First-principles data

HSE06 hybrid DFT run on Co3CuNi4 (space group P2/m) (remark: doubtful: it includes the strain energy of another functional's geometry) finished: mixing energy relative to Co3Ni5 and Co3Cu5 in the P2/m structure = 41.68 meV atom⁻¹